| compound | space group | method | remark | net magnetic moment [μB per formula unit] |
|---|---|---|---|---|
| tetragonal MnIr₂Co | I4̄m2 | TM | other calculations of this phase find no net moment | 2.58 |
| PbCu2(SeO3)2Br2 | Cmcm | r2SCAN+U | - | 0.00 |
| cryolite-type Na3YF6 | P21/c | DFT (r2SCAN) | - | 0.00 |
| orthorhombic PbCuCo₂F₈ | Cmmm | r2SCAN+U | - | 0.00 |
| C15 LaRu₂ | - | DFT (r2SCAN) | the magnetic order is undecided | 0.35 |
| orthorhombic NbPdB | Cmcm | DFT (r2SCAN) | - | 0.00 |
| orthorhombic Fe₃Pd₂Pt | Cmmm | DFT (r2SCAN) | - | 10.61 |
| Na2Cu2CrSe4 | C2/m | DFT (r2SCAN) | - | 2.83 |
| rhombohedral chromic anhydride (CrO₃) | R3m | DFT (PBE) | - | 0.00 |
| orthorhombic GaAsH₂Br₂ | C222₁ | DFT (r2SCAN) | - | 0.00 |
| RbSrRh4As4 | Cmmm | DFT (r2SCAN) | - | 0.00 |
| rhombohedral Hf₂VAl₃ | R3̄m | DFT (r2SCAN) | - | 0.00 |
| rhombohedral Ba₂CoSn | R3m | BEEF-vdW | another spin order may be lower | 0.65 |
| hexagonal Cu₂SiO₃ | P6₃/m | DFT (r2SCAN) | - | 0.00 |
| monoclinic neodymium pyrosilicate (Nd₂Si₂O₇) | C2/m | DFT (r2SCAN) | 4f moments left out | 0.00 |
| rhombohedral K₃TeI | R3c | r2SCAN+rVV10 | - | 0.00 |
| hexagonal Ta₂Re₃Mn | P6₃/mmc | DFT (r2SCAN) | - | 0.00 |
| orthorhombic Ba₄In₃Al | Pmm2 | DFT (r2SCAN) | - | 0.00 |
| Sc3Si4Bi3 | P63/mmc | r2SCAN+rVV10 | - | 0.00 |
| monoclinic Ba₂Tm₂Zn₈O₁₃ | Cm | hybrid DFT (HSE06) | 4f moments left out | 0.00 |
| orthorhombic LaFeHf₂N₄ | Cmcm | DFT (r2SCAN) | - | 0.00 |
| cubic ZnHf₂Se₄ | Fd3̄m | DFT (r2SCAN) | - | 0.00 |
| rhombohedral CdMnO₂ | R3̄m | DFT (PBEsol) | other calculations of this phase find no net moment | 4.96 |
| Heusler Ni₂MnSb | Fm3̄m | DFT (r2SCAN) | - | 4.33 |
| tetragonal Fe₆In₂N | P4/mmm | DFT (PBEsol) | doubtful; another spin order may be lower | 9.31 |
| CePdAs | P63/mmc | DFT (r2SCAN) | - | 1.01 |
| tetragonal Sr₂ZnN₂ | I4/mmm | DFT (r2SCAN) | - | 0.00 |
| hexagonal ScTaN₂ | P6₃/mmc | DFT (r2SCAN) | - | 0.00 |
| tetragonal GaTi₄Ge₃Te₄ | P4̄2m | DFT (r2SCAN) | - | 0.00 |
| triclinic ZnNiF₄ | P1̄ | r2SCAN+U | - | 0.00 |
| LuNi₂ Laves phase | Fd3̄m | DFT (r2SCAN) | - | 0.00 |
| tetragonal ZrCuSi₂ | P4/nmm | r2SCAN+rVV10 | - | 0.00 |